First-principles data

crystal & space group & functional & result \\
\hline
SrAl4S7 & Pmn21 & DFT (r2SCAN) & electron effective mass along the a axis 0.30 m_0; m_e*[001] 0.92 m_0; electron mass parallel to the b-axis 1.7 m_0 \\
rhombohedral Na6O6RbSb & R-3m & DFT (r2SCAN) & m_n* parallel to the (001) plane 0.35 m_0; m_e*[001] 0.39 m_0 \\
tetragonal potassium dihydrogen phosphate & I-42d & DFT (r2SCAN) & m_n* parallel to the (001) plane 0.51 m_0; m_e*[001] 0.55 m_0 \\
monoclinic LiO4SiY & P2_1/c & DFT (r2SCAN) & m_e* at 29° from [101] 0.55 m_0; electron mass parallel to the b-axis 0.61 m_0; m_e* at 10° from [10−1] 0.80 m_0 \\
orthorhombic LiO2Y & Pnma & DFT (r2SCAN) & electron mass parallel to the b-axis 0.59 m_0; m_e*[001] 1.3 m_0; electron effective mass along the a axis 3.0 m_0 \\
monoclinic SrHPO3·H2O & P2_1/c & r²SCAN+rVV10 & electron effective mass m_e* at 4° from the (001) normal 1.1 m_0; electron mass parallel to the b-axis 1.8 m_0; electron effective mass at 4° from the a axis 3.0 m_0 \\
tetragonal CaO4Sb2 & P4_2/mbc & DFT (r2SCAN) & m_n* parallel to the (001) plane 0.87 m_0; m_e*[001] 1.2 m_0 \\
monoclinic Ag3F6I2Sb & C2/m & DFT (r2SCAN) & m_e* at 20° from [101] 0.38 m_0; electron mass parallel to the b-axis 0.40 m_0; m_e* at 32° from [10−1] 0.50 m_0 \\